DFT results

DFT-LDA gives α-ThSi2-type calcium disilicide a volume of the unit cell of 232.9 Å³ and a number of atoms in the cell of 12.
PET-MAD-S 1.6 (machine-learned potential) gives potassium hexafluorobismuthate(V) [P312, #149] a volume of the unit cell (8 atoms) of 158.9 Å³.
DFT (r2SCAN) gives gallium antimonate [Cmmm, #65] a volume of the unit cell (Z = 2) of 129.2 Å³ and a volume per atom of 10.77 Å³.
AM05 gives C4 Nb3 W1 [P-6m2, #187] a volume of the unit cell of 88.99 Å³ and a number of atoms in the cell of 8.
r2SCAN+D3(BJ) gives gallium(III) phosphate [F-43m, #216] a volume of the unit cell (Z = 4) of 446.2 Å³ and a volume per atom of 18.59 Å³.
SevenNet-l3i5 (machine-learned potential) gives rutile-type cobaltous fluoride a volume of the unit cell (Z = 2) of 72.89 Å³.
DFT (r2SCAN) gives Ga1 Ge2 Ru3 [P-3m1, #164] a volume of the unit cell (6 atoms) of 81.12 Å³.
DFT-LDA gives dialuminum trisulfide [C2/m, #12] a volume of the unit cell of 344.8 Å³ and a number of formula units Z of 4.
MACE-MPA-0 (machine-learned potential) gives Bi2 Co1 Y1 [P4/nmm, #129] a volume of the unit cell of 190.9 Å³, a number of formula units Z of 2 and a volume per atom of 23.86 Å³.
BLYP gives cinnabar-type mercury(II) selenide a volume of the unit cell of 179.0 Å³ and a number of formula units Z of 3.
PET-OMAD-S (machine-learned potential) gives Ga3AlN3Sb [Pmm2] a volume of the unit cell (Z = 1) of 123.5 Å³.
DFT (r2SCAN) predicts that Ba9 In4 [I4/m, #87] has a volume of the unit cell of 1192 Å³, a number of atoms in the cell of 26 and a volume per atom of 45.83 Å³.
r2SCAN+rVV10 predicts that Ag1 Au1 Se4 Sn2 [Fmm2, #42] has a volume of the unit cell of 864.0 Å³ and a number of atoms in the cell of 32.
r2SCAN+rVV10 predicts that Ba2InNbO6 [Fm-3m] has a volume of the unit cell (Z = 4) of 567.6 Å³.
MACE-MPA-0 (machine-learned potential) gives MgZnO2 [Pmn21] a volume of the unit cell of 98.05 Å³ and a number of formula units Z of 2.
DFT (r2SCAN) gives CmMnSbO [P4/nmm] a volume of the unit cell of 162.7 Å³ and a number of atoms in the cell of 8.